First-principles data

Calculations on YRhGe (space group Cmcm) with r²SCAN yield a reflectance (450 nm) of 51 %, a reflectance (550 nm) of 57 %, a reflectance (633 nm) of 56 % and a reflectance (650 nm) of 55 %. Calculations on Na2SnO3 (space group C2/c) (at 300 kelvin) with r²SCAN yield a lattice thermal conductivity within one 100 nm grain (a) of 4.8 W/(m K), a lattice thermal conductivity within one 100 nm grain (b) of 4.9 W/(m K) and a lattice thermal conductivity within one 100 nm grain (c) of 2.9 W/(m K). With HSE06 + SOC, we obtain for electrons in Li2SiO3 (space group Cmc21) a Seebeck coefficient at 900 K (doping 1e+18 per cm³) of -562 μV/K, a Seebeck coefficient at 900 K (doping 1e+19 per cm³) of -365 μV/K and a Seebeck coefficient at 900 K (doping 1e+20 per cm³) of -179 μV/K. With HSE, we obtain for a defect pair of H at an interstitial site and C substituting for O in monoclinic HfO2 (space group P21/c) (remark: C_O–H_i(+5) may not be converged) a net spin moment (charge +5) of 0 μB. Calculations on MgY5Sc4 (space group P4/mmm) with GGA-PBEsol yield a volume of 27 Å³ per atom. Calculations on MgCdHg2Se4 (space group I-42m) (+1.6% axial strain in the [100] direction) with GGA-PBEsol yield a volume of 28 Å³ per atom. Calculations on CrOF3 (space group P41) (at 300 K) with r2SCAN+U yield a frequency below which heat is carried in 100 nm grains (50%) of 60 cm-1 and a frequency below which heat is carried in 100 nm grains (90%) of 334 cm-1. Calculations on Ba2Pd3P (space group Pmm2) with r²SCAN yield a states at the Fermi level of 0.44 per eV per atom. With r2SCAN+rVV10 with HSE06 band edges, we obtain for Co on W's site in WMoS4 (space group P-6m2) (in the growth that favours it most) a formation energy with Fermi level at valence band top (charge +1) of 2.63 eV, a formation energy with Fermi level at valence band top (charge 0) of 2.59 eV, a formation energy with Fermi level at valence band top (charge -1) of 3.44 eV, a formation energy with Fermi level at valence band top (charge -2) of 4.51 eV and a formation energy with Fermi level at valence band top (charge -3) of 6.44 eV. With r2SCAN+rVV10, we obtain for a tetragonal titanium diantimonide (110)/tetragonal Mg2NF(001) stack a shortest distance across of 1.89 Å and an interface dipole of 2.09 eV. Calculations on SnSeTe (space group P21/m) with HSE03 yield a theoretical band gap of 0.0 eV. With r2SCAN + SOC, we obtain for C12H17NO4S (space group P21) a valence spin splitting of 0.00 meV and a conduction spin splitting of 0.00 meV. Calculations on HfTiS6 (space group Pm) with r2SCAN+rVV10 and r2SCAN yield a strongest infrared line of 263 cm-1, a strongest infrared line's intensity of 1048 km/mol, a total infrared intensity of 2125 km/mol and a highest polar longitudinal frequency of 575 cm-1. Calculations on BaSc2S3 (space group P-3m1) with r²SCAN yield a shear modulus of 46.0 GPa, a Young's modulus of 116 GPa, a Poisson ratio of 0.26, a density of 4.17 g/cm³, a hydrostatic bulk modulus of 79.1 GPa and a universal anisotropy index of 1.1. With PET-MAD-S 1.6 (machine-learned potential), we obtain for CaRu2Ga3 (space group P6/mmm) a lowest optical phonon at the zone centre (negative if imaginary) of 113.4 cm⁻¹. With r2SCAN+rVV10, we obtain for a statistically disordered mixed crystal of PbSeS (S content 37.8%) (space group Fm-3m) an energy of formation of -0.7 eV per atom. Calculations on Bi2ZnO4 (space group P42/mbc) with r²SCAN yield a mean Bader basin volume (Bi) of 24.3 Å³, a mean Bader basin volume (Zn) of 8.9 Å³ and a mean Bader basin volume (O) of 13.9 Å³. With r2SCAN+rVV10, we obtain for MgGaBr3 (space group Pnma) a distance to the next valence band of 0.00 eV. With r2SCAN+U, we obtain for Bi2NiSnO6 (space group P21/c) a bulk modulus of 159 GPa. Calculations on SrLaNiRuO6 (space group Pc) (at 300 kelvin) with r2SCAN+U yield a lattice thermal conductivity of 4.0 W/(m K), an isotopically pure lattice thermal conductivity of 4.0 W/(m K), a lattice thermal conductivity in 100 nm grains of 2.6 W/(m K), a lattice thermal diffusivity of 1.4 mm²/s, an isochoric heat capacity of 2.74 MJ/(m³ K) and a heat capacity weighted anharmonic linewidth percent of frequency of 2.4. With GW (G0W0 from r2SCAN), we obtain for KC3O4N3 (space group C2/m) a theoretical band gap of 2.5 eV. With r2SCAN+rVV10, we obtain for Na2Sc2USe6 (space group C2/m) a nearest neighbours (Sc–Se) of 2.72 Å, a nearest neighbours (U–Se) of 2.82 Å and a nearest neighbours (Na–Se) of 2.94 Å. Calculations on MnRh6Zn5 (space group Cmmm) with r²SCAN (remark: metallic, and in good metals electrons carry most of the heat) yield a bulk over shear modulus of 2.27, a longitudinal sound speed of 5.42 km/s, a transverse sound speed of 2.85 km/s, a mean sound speed of 3.19 km/s, a Debye temperature of 400 K and a minimum lattice thermal conductivity of 1.1 W/(m K). With r²SCAN, we obtain for Zn2SnGeAs4 (space group I-4) a hole mass (in the ab plane) of 0.38 m_e and a hole mass (along c) of 0.37 m_e. Calculations on HfO2–SiO2–Y2O3 glass (69.5 mol% HfO2, 23.5 mol% SiO2, 7 mol% Y2O3) with r2SCAN+rVV10 (remark: a learned potential made the glass) yield a harmonic heat capacity (500 K) of 0.387 J/(g K) and a harmonic heat capacity (600 K) of 0.402 J/(g K). Calculations on CaRhSn2 (space group Cmcm) with r²SCAN yield a plasma energy of 4.2 eV, a root mean square Fermi speed of 0.65 ×10⁶ m/s, a states of both spins at Fermi level of 0.35 per eV per atom, an electron phonon coupling lambda of 0.29, a transport electron phonon coupling of 0.30 and a phonon energy below which half of the transport coupling lies of 13 meV. With r²SCAN, we obtain for Cr2MnNi9 (space group P4/mmm) a mean Bader basin volume (Cr) of 9.7 Å³, a mean Bader basin volume (Mn) of 10.0 Å³ and a mean Bader basin volume (Ni) of 11.5 Å³. With r2SCAN + SOC, we obtain for SrCuMnS3 (space group P21/m) an orbital moments (spins along b, Cu) of 0.013 μB. With r2SCAN+rVV10, we obtain for Gd2SiCl2 (space group P-3m1) a hole mass (in the ab plane) of 0.90 m_e and a hole mass (along c) of 25 m_e. Calculations on I4/mcm V5Si3(101) on Fm-3m K2Pt(111) with r2SCAN+rVV10 yield a shortest distance across of 2.36 Å and an interface dipole of 2.99 eV. Calculations on KBiF6 (space group P42/mcm) with r²SCAN yield a gap slope with pressure of 6.4 meV/GPa, a theoretical gap slope with log volume of -0.13 eV, a theoretical least direct gap slope with log volume of -0.13 eV and a hydrostatic bulk modulus of 20.4 GPa. Calculations on RbCuMnTe2 (space group I-4m2) (+2.4% uniaxial strain along [001]) with mBJ yield a theoretical band gap of 0.9 eV.